PBEsol predicts that RuLaBa2O6 (No. 2) ((100) biaxial strain, ε = +1%) (remark: not the ground state; without LO-TO splitting) has a highest-frequency Γ mode without LO–TO splitting of 721 cm-1. HSE06 gives Ir3Nb (No. 221) ((001) plane strained biaxially by +2.25%, remaining dimensions unchanged) (remark: doubtful: differences from other cells or methods may come from unequal k-meshes, smearings or other settings; without LO-TO splitting) a highest-frequency Γ mode without LO–TO splitting of 167 cm-1. rVV10 predicts that Sn3Zr2S7Se3 (No. 8) (remark: without LO-TO splitting) has a highest-frequency Γ mode without LO–TO splitting of 308 cm-1. r2SCAN predicts that HgSrKP (No. 216) (remark: without LO-TO splitting) has a highest-frequency Γ mode without LO–TO splitting of 160 cm-1. PBEsol gives Ru3Zr2Hf (No. 123) (-1.5% uniaxial strain parallel to [001]) (remark: without LO-TO splitting) a highest-frequency Γ mode without LO–TO splitting of 266 cm-1. r2SCAN+rVV10 gives Ba6TeSe3S2 (No. 12) (remark: without LO-TO splitting) a highest-frequency Γ mode without LO–TO splitting of 187 cm-1. HSE06+D3(BJ) predicts that Hg2Te2Se3S (No. 8) ((001) plane strained biaxially by +1.5%, remaining dimensions unchanged) (remark: without LO-TO splitting) has a highest-frequency Γ mode without LO–TO splitting of 317 cm-1. LDA gives MnGaAl2 (I4/mmm) (remark: without LO-TO splitting) a highest-frequency Γ mode without LO–TO splitting of 402 cm-1. r2SCAN gives MgGaF5 (P212121) (remark: without LO-TO splitting) a highest-frequency Γ mode without LO–TO splitting of 640 cm-1. HSE06 predicts that Rh5Sb3 (No. 65) (remark: without LO-TO splitting) has a highest-frequency Γ mode without LO–TO splitting of 262 cm-1. HSE06 predicts that InAl4P5 (R3m) (at 3 GPa) (remark: without LO-TO splitting) has a highest-frequency Γ mode without LO–TO splitting of 497 cm-1. PBEsol gives SrLaAg2Si2 (P-3m1) (remark: without LO-TO splitting) a highest-frequency Γ mode without LO–TO splitting of 277 cm-1.